Within DFT (r2SCAN), Y$_{2}$BiThO$_{4}$ [P4/mmm, no. 123] is found to have a cell volume V (Z = 1) of 145.8 Å³.
Within DFT (r2SCAN), Na$_{2}$CuAsO$_{4}$ [P1, no. 1] is found to have a cell volume (Z = 1) of 107.8 Å³.
Within PBE+U, cubic perovskite KMnF$_{3}$ [Pm-3m, no. 221] is found to have a unit cell volume of 78.30 Å³ and a number of atoms in the cell of 5.
Within r2SCAN+D4, TiTe5 [Cmcm] is found to have a unit cell volume (Z = 4) of 776.2 Å³.
SnTe$_{2}$ [P-3m1, no. 164] was studied in rev-vdW-DF2, where its cell volume (3 atoms) equals 93.87 Å³.
InGaO$_{3}$ [R3c, no. 161] was studied in SevenNet-0 (machine-learned potential), where its conventional cell volume (hexagonal axes) equals 345.5 Å³ and its number of formula units Z equals 6.
Within r2SCAN+rVV10, Bi$_{4}$Se$_{2}$S [R-3m, no. 166] is found to have a cell volume V (hexagonal axes) of 628.3 Å³ and a number of atoms in the cell of 21.
Within DFT (r2SCAN), Cs$_{2}$TcF$_{6}$ [P-3m1, no. 164] is found to have a cell volume V (9 atoms) of 169.4 Å³ and a volume per atom of 18.82 Å³.
Within DFT (r2SCAN), ZrV$_{2}$B$_{2}$ [I4/mmm, no. 139] is found to have a unit cell volume (Z = 2) of 116.4 Å³.
Mg3Al2O6 [C2/m] was studied in DFT (r2SCAN), where its unit cell volume equals 202.6 Å³ and its number of atoms in the cell equals 22.
FeNi$_{6}$ [R-3, no. 148] was studied in SevenNet-0 (machine-learned potential), where its unit cell volume (hexagonal axes, 21 atoms) equals 227.6 Å³.
Within PET-OMat-S (machine-learned potential), Ta3NbFe4Co4Ga4 [P-43m] is found to have a unit cell volume of 208.8 Å³ and a number of formula units Z of 1.
rock-salt ScN [Fm-3m, no. 225] was studied in DFT (r2SCAN), where its cell volume V equals 91.72 Å³ and its number of atoms in the cell equals 8.
Within r2SCAN+rVV10, ordered Zr$_{0.25}$Ti$_{0.75}$CoGe [Cm, no. 8] is found to have a cell volume (24 atoms) of 340.4 Å³.
CoAu$_{7}$ [Fm-3m, no. 225] was studied in DFT-PBEsol (remark: not the ground state), where its volume of the unit cell equals 525.0 Å³, its number of formula units Z equals 4 and its volume per atom equals 16.41 Å³.
Ba2ZrPbO6 [P4/mmm] was studied in RPBE, where its conventional cell volume (Z = 1) equals 163.5 Å³.
Ni$_{3}$Cu$_{3}$Sn$_{2}$ [Pmm2, no. 25] was studied in DFT-PBEsol, where its cell volume equals 105.4 Å³, its number of atoms in the cell equals 8 and its volume per atom equals 13.17 Å³.
Within DFT-PBEsol, Li$_{3}$ZnScS$_{4}$ [Pm, no. 6] is found to have a conventional cell volume (18 atoms) of 318.2 Å³.
B$_{7}$NP$_{3}$As$_{3}$ [R3m, no. 160] was studied in DFT (r2SCAN), where its cell volume V (hexagonal axes) equals 493.5 Å³ and its number of formula units Z equals 3.
Within PET-OMat-S (machine-learned potential), FeNiB [Fmmm, no. 69] is found to have a volume of the conventional unit cell of 211.2 Å³, a number of atoms in the cell of 24 and a volume per atom of 8.798 Å³.
Within RPBE+SOC, Ge [I4/mmm] is found to have a unit cell volume of 210.5 Å³ and a number of atoms in the cell of 8.
NaBaCu$_{2}$Sb$_{2}$ [P-3m1, no. 164] was studied in DFT (r2SCAN), where its unit cell volume (6 atoms) equals 158.7 Å³.
CaY$_{2}$S$_{4}$ [Cmmm, no. 65] was studied in r2SCAN+rVV10, where its cell volume equals 338.5 Å³, its number of formula units Z equals 2 and its volume per atom equals 24.18 Å³.
Within r2SCAN+rVV10, In2Sb [P-3m1] is found to have a unit cell volume (Z = 1) of 85.44 Å³.
AuHfN [R-3m, no. 166] was studied in DFT (r2SCAN), where its cell volume V (hexagonal axes, 18 atoms) equals 293.9 Å³.
sulvanite Cu$_{3}$NbTe$_{4}$ [P-43m, no. 215] was studied in HSEsol, where its conventional cell volume equals 206.2 Å³, its number of formula units Z equals 1 and its volume per atom equals 25.78 Å³.
Within DFT (r2SCAN), LaY [P-6m2] is found to have a volume of the conventional unit cell of 71.16 Å³, a number of atoms in the cell of 2 and a volume per atom of 35.58 Å³.
Within PET-OMAD-S (machine-learned potential), ZrSiO4 [I41/amd] is found to have a cell volume V of 261.7 Å³ and a number of formula units Z of 4.
fcc Ir was studied in DFT (LDA), where its unit cell volume equals 55.40 Å³ and its number of atoms in the cell equals 4.
Within DFT (LDA), LaLuMn$_{2}$Al$_{6}$ [Fm-3m, no. 225] is found to have a volume of the conventional unit cell (40 atoms) of 725.4 Å³.
ordered Hf$_{0.4}$Zr$_{0.6}$O$_{2}$ [R-3m, no. 166] was studied in SevenNet-0+D3(BJ) (machine-learned potential), where its conventional cell volume (hexagonal axes, 45 atoms) equals 495.2 Å³.
HfZrBr$_{8}$ [P2, no. 3] was studied in HSE06+D3, where its unit-cell volume equals 346.7 Å³ and its number of formula units Z equals 1.